First-principles data

With r²SCAN, we obtain for wurtz-stannite Ag₂CdGeS₄ an explicit (electron-phonon) part of the temperature derivative of the energy gap at 300 K of -0.20 meV/K, an explicit (electron-phonon) part of the zero-point shift of E_g of -82 meV and a phonon-induced band gap shift at 300 K (fixed lattice, including zero-point motion) of -109 meV.

With r²SCAN, we obtain for ordered Mg₀.₂₅Cd₀.₇₅Te (space group P-43m, No. 215) a slope of E_g(T) at 300 K from lattice expansion alone of -0.04 meV/K, a band gap shift due to zero-point lattice expansion of -12 meV and an implicit (lattice dilation) shift of E_g at 300 K from its static-lattice value of -15 meV.